DFT results

* AlB3Fe10 in Fm-3m: PBEsol+DMFT at 600 K with a fixed double counting magnetic-ion PDOS normalized to the total DOS at the poorer DMFT gap edge (0 when the gap is absent or determined by a wide band) 0.00 %, electronic heat capacity coefficient by DMFT 293 mJ/(mol K²)
* As2CoRh (010) in P2_1/m, 5.3 Å slab: PBEsol+DMFT Sommerfeld constant 8.888 mJ/(mol K²)
* NbS3Se3Sn2 in P3m1, under an applied pressure of 2 GPa: PBEsol+DMFT Sommerfeld constant 8.217 mJ/(mol K²)
* Ca2Rh in Fm-3m: r2SCAN meta-GGA E above hull 118 meV/atom, atomisation energy per atom 3.43 eV/atom, density of states at the Fermi energy 0.85 per eV per atom, γ_band 6.00 mJ/(mol K²), density 3.74 g/cc
* AlPt2Ti in I4/mmm: r2SCAN meta-GGA E above hull 34 meV/atom, atomisation energy per atom 5.93 eV/atom, density of states at the Fermi energy 0.72 per eV per atom, γ_band 6.76 mJ/(mol K²), density 12.76 g/cc, DFT+SOC formation energy -1.003 eV/atom
* Mg5Pd4Ga in P4/mmm: r2SCAN meta-GGA E above hull 35 meV/atom, atomisation energy per atom 3.39 eV/atom, density of states at the Fermi energy 0.31 per eV per atom, γ_band 7.4 mJ/(mol K²), density 6.33 g/cc
* Cu2Pt3Sc2 in C2/m: r2SCAN meta-GGA E above hull 106 meV/atom, atomisation energy per atom 5.51 eV/atom, density of states at the Fermi energy 0.42 per eV per atom, γ_band 6.86 mJ/(mol K²), density 11.96 g/cc, DFT+SOC formation energy -0.790 eV/atom
* LaRhGe3 in I4mm: ab initio molecular dynamics (r²SCAN, at a learned potential's melting point) ΔH_fus (AIMD) 165.5 kJ/mol, volume expansion on melting ΔV/V_s 10.3 %, solid-phase volume V_s at the calculated T_m (AIMD) 20.88 Å^3/atom, ρ_liq at the calculated T_m (AIMD) 6.63 g/cc, average atomic diffusion coefficient in the melt at the calculated melting point (AIMD) 2.1 10⁻⁵ cm²/s, liquid-phase Fermi-level DOS from first-principles molecular dynamics at the computed melting point 0.52 per eV and atom
* MoS2Se4Sn2 in P3m1: PBEsol+DMFT Sommerfeld constant 4.707 mJ/(mol K²)
* YAu4Al8Si in I4/mmm: r2SCAN meta-GGA E above hull 0.0 meV/atom, atomisation energy per atom 4.22 eV/atom, density of states at the Fermi energy 0.25 per eV per atom, γ_band 8.4 mJ/(mol K²), density 7.27 g/cc, DFT+SOC formation energy -0.600 eV/atom
* Ag9InGa2 in P4/mmm: r2SCAN meta-GGA E above hull 32 meV/atom, atomisation energy per atom 2.82 eV/atom, density of states at the Fermi energy 0.31 per eV per atom, γ_band 8.9 mJ/(mol K²), density 9.73 g/cc
* AcAsIrO in P4/nmm: r2SCAN meta-GGA E above hull 0.0 meV/atom, atomisation energy per atom 6.10 eV/atom, density of states at the Fermi energy 0.30 per eV per atom, γ_band 2.80 mJ/(mol K²), density 10.92 g/cc, DFT+SOC formation energy -1.997 eV/atom
* MoTa5 (10-10) in P-3m1, 8.0 Å slab: PBEsol+DMFT Sommerfeld constant 19.884 mJ/(mol K²)
* CuInLa2 in P4/mmm: r2SCAN meta-GGA E above hull 65 meV/atom, atomisation energy per atom 3.90 eV/atom, density of states at the Fermi energy 0.80 per eV per atom, γ_band 7.60 mJ/(mol K²), density 6.89 g/cc
* ScTi2SnN in P4/mmm: r2SCAN meta-GGA E above hull 103 meV/atom, atomisation energy per atom 5.35 eV/atom, density of states at the Fermi energy 0.77 per eV per atom, γ_band 9.05 mJ/(mol K²), density 5.77 g/cc, DFT+SOC formation energy -1.066 eV/atom
* AuGeLa in P6_3mc: r2SCAN meta-GGA entropy of lattice vibrations at 50 K 23.1 J/(mol K), entropy of lattice vibrations at 100 K 58.2 J/(mol K), entropy of lattice vibrations at 200 K 104.1 J/(mol K), entropy of lattice vibrations at 298 K 132.9 J/(mol K), entropy of lattice vibrations at 600 K 184.5 J/(mol K), entropy of lattice vibrations at 1000 K 222.6 J/(mol K)
* Al4CuPd3Sr2 in P-4m2: r2SCAN meta-GGA E above hull 42 meV/atom, atomisation energy per atom 4.05 eV/atom, density of states at the Fermi energy 0.51 per eV per atom, γ_band 12.1 mJ/(mol K²), density 5.56 g/cc
* Ti6Mn5Au in Immm: r2SCAN meta-GGA atomisation energy per atom 4.15 eV/atom, density of states at the Fermi energy 0.90 per eV per atom, γ_band 25.4 mJ/(mol K²), density 6.99 g/cc, DFT+SOC formation energy -0.190 eV/atom
* InNiSc2 in P4/mmm: PBEsol+DMFT Sommerfeld constant 5.848 mJ/(mol K²)
* MnRh3Zn4 in P4/mmm: r2SCAN meta-GGA E above hull 52 meV/atom, atomisation energy per atom 3.56 eV/atom, density of states at the Fermi energy 0.35 per eV per atom, γ_band 6.72 mJ/(mol K²), density 9.58 g/cc
* NiPdSi in P4/nmm: PBEsol+DMFT Sommerfeld constant 1.026 mJ/(mol K²)
* Au2AlBi in R-3m: r2SCAN meta-GGA E above hull 107 meV/atom, atomisation energy per atom 3.32 eV/atom, density of states at the Fermi energy 0.36 per eV per atom, γ_band 3.36 mJ/(mol K²), density 12.21 g/cc, DFT+SOC formation energy -0.131 eV/atom
* ordered Ge0.25Si0.75 in Fmm2: DFT (PBEsol) lowest Γ-point phonon frequency excluding acoustic modes (imaginary reported as negative) 115.8 cm^-1, isotropically averaged linear thermal expansion coefficient (TEC) at 300 K 2.587 10⁻⁶/K, Gruneisen gamma at 300 K 0.388, constant-pressure heat capacity at 300 K 20.92 J/(mol K), third-law entropy at 298.15 K 23.41 J/(mol K)
* CoLuSi in P4/nmm: PBEsol+DMFT Sommerfeld constant 6.351 mJ/(mol K²)